Calculated properties

r²SCAN run on cadmium beryllium selenide (CdBeSe2) (Pna21, No. 33), neutral vacant cadmium site (Va_Cd) finished: total magnetic moment change ΔM upon vacancy formation = 0.00 μB
HSE06 run on cadmium silver zinc phosphide (Cd3Ag2Zn2P4) (P-3m1, No. 164) finished: DOS within ~0.4 eV of EF = 0.163 states/eV per atom
r²SCAN run on hafnium cobalt gallium germanide (Hf3CoGa3Ge2) (P-62m, No. 189) finished: per-atom electron population of the occupied Ga(4p) states = 2.3, occupied Ga 4p band centre relative to EF = -4.54 eV, per-atom electron population of the occupied Ge(4s) states = 1.2, occupied Ge 4s band centre relative to EF = -9.94 eV, per-atom electron population of the occupied Ge(4p) states = 3.0, occupied Ge 4p band centre relative to EF = -4.13 eV
r²SCAN run on intermetallic CrRu3 (P63/mmc, No. 194) finished: magnetization M = 0.20 μB per atom
r²SCAN run on Zn3TeO6 (C2/c, No. 15) finished: per-atom electron population of the occupied Zn(3d) states = 9.9, VBM-referenced center of mass of the occupied Zn 3d partial DOS = -4.32 eV, per-atom electron population of the occupied Te(5s) states = 0.7, VBM-referenced center of mass of the occupied Te 5s partial DOS = -9.94 eV, per-atom electron population of the occupied Te(5p) states = 1.2, VBM-referenced center of mass of the occupied Te 5p partial DOS = -5.77 eV
r²SCAN run on intermetallic LiTiCoSn (F-43m, No. 216) finished: mh* (harmonic average over directions) = 1.253 mₑ, arithmetic mean of the Voigt and Reuss shear moduli = 77.26 GPa, polycrystalline Young's modulus (Hill) = 194.7 GPa, C11 = 224.5 GPa, C12 = 90.30 GPa
r²SCAN run on terbium rhenium boride (Tb2ReB6) (Pbam, No. 55) finished: interband ε2 averaged over 800–2500 nm = 18
r²SCAN run on RbKCu4Cl4I2 (Pm, No. 6) (remark: doubtful) finished: mh* (harmonic average over directions) = 2.973 mₑ
AM05 run on Pd5AuIn3 (P63/mcm), neutral Au vacancy, 36-atom cell, from the pure elements (remark: doubtful: it includes the strain energy of another functional's geometry) finished: energy of formation = 1.19 eV
r²SCAN run on intermetallic Mg16IrAl12 (Cm, No. 8) finished: plasma energy = 3.34 eV, r.m.s. Fermi speed = 4.90 ×10⁵ m/s, interconnect figure of merit ρλ = 23.2 ×10⁻¹⁶ Ω m², ωp,min = 3.20 eV, plasma frequency along the direction where it is highest = 3.45 eV, ρλ along the most favorable axis = 21.6 ×10⁻¹⁶ Ω m²
r²SCAN run on Sc3NiZn (Cmcm) finished: ρλ figure of merit along the worst transport axis = 44.8 ×10⁻¹⁶ Ω m²
r2SCAN+SOC run on Ba3Si2B6O16 (P-1, No. 2), conduction electrons finished: maximum power factor divided by relaxation time at 300 K = 3.1 ×10¹⁰ W/(m K² s), maximum power factor divided by relaxation time at 600 K = 7.2 ×10¹⁰ W/(m K² s), maximum power factor divided by relaxation time at 900 K = 11 ×10¹⁰ W/(m K² s)
PET-OMat-S (machine-learned potential) run on Ta5Cr (C2/m), +2% uniaxial strain along [001], other dimensions held finished: strain energy = 5.147 meV atom⁻¹, uniaxial stress (tension positive) = 4.743 GPa
Boltzmann equation in r2SCAN run on strontium calcium oxide (Sr5CaO6) (C2/m, No. 12) finished: max/min LTC anisotropy at 300 K (DFT-r2SCAN + BTE) = 1.17, lowest directional κL at 300 K (r2SCAN, phonon BTE) = 6.05 W/(m K), mean phonon Γ/ω (r2SCAN, 300 K) = 3.1 %, κl,avg (300 K, phonon BTE, r2SCAN) = 6.62 W/(m K)
PBEsol run on Ta4SnC2Se (P-6m2), +3% uniaxial strain along [1-100] finished: DOS within ~0.2 eV of EF = 0.392 states/eV per atom, uniaxial stress (tension positive) = 5.001 GPa
r2SCAN+rVV10 run on yttrium indium neptunium telluride (YIn3Np2Te6) (C2/m, No. 12) finished: cohesive energy Ec = 4.09 eV atom⁻¹, crystallographic density Dx = 6.74 g/cc, ΔEf with SOC = -0.950 eV atom⁻¹
r2SCAN+SOC run on Ba4As2S (I-42d, No. 122) finished: undoped electrical conductivity over relaxation time along the a axis at 900 K = 0.0014 ×10¹⁸ per Ω m s, c-axis electrical conductivity per relaxation time σ/τ of the undoped material at 900 K = 0.0016 ×10¹⁸ per Ω m s
r²SCAN run on titanium tantalum germanide (Ti2TaGe6) (C222, No. 21) finished: E_f = -0.34 eV atom⁻¹
r²SCAN run on Sr2CuAl7 (P-4m2) finished: ρλ figure of merit along the worst transport axis = 71.7 ×10⁻¹⁶ Ω m²
r²SCAN run on MgCu3Al2 (P4/mmm) finished: rigidity modulus = 47.2 GPa, Young's modulus = 124 GPa, Poisson ratio = 0.31, crystallographic density Dx = 5.47 g/cc, bulk modulus −V(∂P/∂V) = 108 GPa, A^U = 4.4
r²SCAN run on K4Ru2H7P4O18 (P21/c, No. 14) finished: saturation magnetization = 0.081 T
PBEsol run on intermetallic Sc3CoPt2 (P4/mmm, No. 123), at 12 GPa finished: volume per atom = 15.3 Å^3/atom
AM05 run on FeZnSn2O6 (R3) finished: DOS within ~0.2 eV of EF = 0.553 states/eV per atom, spin polarization near the Fermi level = -96.12 %, largest single-site spin moment (m_max) = 3.635 μB
r2SCAN+rVV10 run on C11H11N3O6S (Cc, No. 9) finished: average Bader volume of C = 10.5 Å3, average Bader volume of H = 4.7 Å3, average Bader volume of O = 16.6 Å3, average Bader volume of N = 12.3 Å3, average Bader volume of S = 5.2 Å3
r2SCAN+rVV10 run on SbSeBr (Pnma, No. 62), Mössbauer signal from 121Sb nuclei finished: isomer shift at Sb nuclei (InSb standard) = -6.87 mm/s, Sb Mössbauer quadrupole coupling constant e²qQ = 8.10 mm/s, EFG Vzz (Sb) = -18.5 ×10²¹ V/m², EFG asymmetry (Sb) = 0.17
r2SCAN, against HSE06's band edges run on bismuth tin oxide (Bi12SnO20) (I23, No. 197), iron dopant on a tin site (Fe_Sn) finished: position of the defect's donor level below E_CBM = 2.22 eV, energy of the defect's acceptor level (E_VBM = 0) = 1.30 eV, energy separation between the deepest defect level and the nearest band edge = 1.30 eV
HSE06+D3 run on HfP2O6F2 (P-3m1) finished: a = 5.403 Å, lattice parameter c = 6.042 Å, crystallographic density Dx = 4.071 g/cc, avg. NN distance rNN = 1.558 Å, mean spacing of neighbouring layers = 6.042 Å
r²SCAN run on intermetallic W2Mn3Co (R-3m, No. 166) finished: volume per atom = 12.7 Å^3/atom
r²SCAN run on hafnium technetium oxide (HfTc3O8) (Cm, No. 8) finished: calculated lowest direct bandgap = 0.60 eV
HSE06 run on CdHgSe2 (P4/mmm) finished: DOS within ~0.4 eV of EF = 0.218 states/eV per atom
r²SCAN run on intermetallic Pt6CuAl5 (Immm, No. 71) finished: Pt 5d partial density of states at the Fermi level per eV per Pt atom = 0.22, Cu 3d partial density of states at the Fermi level per eV per Cu atom = 0.089, Al 3p partial density of states at the Fermi level per eV per Al atom = 0.23
r²SCAN run on Mg2MoPd9 (P4/mmm) finished: reflectance at 450 nm = 62 %, reflectance at 550 nm = 62 %, reflectance at 633 nm = 65 %, reflectance at 650 nm = 66 %